Computed values

DFT (PBEsol) predicts that TlScCdF6 [P312] has a lowest optical-branch frequency at the BZ center (negative for an imaginary mode) of 50.01 cm^-1, a mean high-frequency relative permittivity of 2.506, a n_avg (long-wavelength limit, mean over directions) of 1.583 and a birefringence Δn (ne − no) of -0.036.
HISS gives Ga2ZnSiAs4 [I-42m, no. 121] (+2% biaxial strain in the (100) plane, other dimensions held) a lowest optical-branch frequency at the BZ center (negative for an imaginary mode) of 90.73 cm^-1.
DFT (r2SCAN) gives InHgAgS3 [Cm, no. 8] a lowest optical-branch frequency at the BZ center (negative for an imaginary mode) of 18.28 cm^-1.
PET-OMat-S (machine-learned potential) gives PdRhAs [F-43m, no. 216] a lowest optical-branch frequency at the BZ center (negative for an imaginary mode) of 173.5 cm^-1.